Task: estimate the r2SCAN result for Ra2LuPoO6 (Fm-3m).
Answer: average QTAIM atomic volume of Ra 26.3 Å3, average QTAIM atomic volume of Lu 11.4 Å3, average QTAIM atomic volume of Po 13.4 Å3 and average QTAIM atomic volume of O 14.5 Å3

Q: What does HSE06 + spin-orbit coupling give for positive charge carriers (holes) in cadmium arsenide CdAs2 (I4_122)?
A: The S at carrier concentration 1e+18 cm⁻³ and T = 600 K is 623 μV/K, the S at carrier concentration 1e+19 cm⁻³ and T = 600 K is 426 μV/K, the S at carrier concentration 1e+20 cm⁻³ and T = 600 K is 241 μV/K and the S at carrier concentration 1e+21 cm⁻³ and T = 600 K is 79 μV/K.